1. BaNiTeO6 (P312): r2SCAN+U and r2SCAN Raman shift of the strongest line 604 cm⁻¹, % of total integrated Raman intensity in the dominant peak 42, scattering efficiency of the most intense Raman band 1500 ×10⁻⁹ per cm per sr, total Raman scattering efficiency 3700 ×10⁻⁹ per cm per sr, mean optical dielectric constant 4.67
2. BiZn2ScO6 (R3): r2SCAN Raman shift of the strongest line 642 cm⁻¹, % of total integrated Raman intensity in the dominant peak 52, scattering efficiency of the most intense Raman band 1700 ×10⁻⁹ per cm per sr, total Raman scattering efficiency 3200 ×10⁻⁹ per cm per sr, mean optical dielectric constant 5.04
3. BeSiAsP (I212121): r2SCAN Raman shift of the strongest line 298 cm⁻¹, % of total integrated Raman intensity in the dominant peak 14, scattering efficiency of the most intense Raman band 800 ×10⁻⁹ per cm per sr, total Raman scattering efficiency 5800 ×10⁻⁹ per cm per sr, mean optical dielectric constant 9.16
4. Hf₃O₃N₂ (#8): r2SCAN Raman shift of the strongest line 681 cm⁻¹, % of total integrated Raman intensity in the dominant peak 12, scattering efficiency of the most intense Raman band 140 ×10⁻⁹ per cm per sr, total Raman scattering efficiency 1100 ×10⁻⁹ per cm per sr, mean optical dielectric constant 5.02
5. CdZnSeS (#156): r2SCAN Raman shift of the strongest line 297 cm⁻¹, % of total integrated Raman intensity in the dominant peak 51, scattering efficiency of the most intense Raman band 61 ×10⁻⁹ per cm per sr, total Raman scattering efficiency 120 ×10⁻⁹ per cm per sr, mean optical dielectric constant 5.87
6. CaLaAsTe (#160): r2SCAN+rVV10 and r2SCAN Raman shift of the strongest line 162 cm⁻¹, % of total integrated Raman intensity in the dominant peak 55, scattering efficiency of the most intense Raman band 1700 ×10⁻⁹ per cm per sr, total Raman scattering efficiency 3200 ×10⁻⁹ per cm per sr, mean optical dielectric constant 8.61
7. Sn(PF₆)F (#1): r2SCAN+rVV10 and r2SCAN Raman shift of the strongest line 724 cm⁻¹, % of total integrated Raman intensity in the dominant peak 24, scattering efficiency of the most intense Raman band 37 ×10⁻⁹ per cm per sr, total Raman scattering efficiency 150 ×10⁻⁹ per cm per sr, mean optical dielectric constant 2.51
8. Pb5Zr4TiO15 (Cm): r2SCAN Raman shift of the strongest line 153 cm⁻¹, % of total integrated Raman intensity in the dominant peak 12, scattering efficiency of the most intense Raman band 200 ×10⁻⁹ per cm per sr, total Raman scattering efficiency 1600 ×10⁻⁹ per cm per sr, mean optical dielectric constant 5.54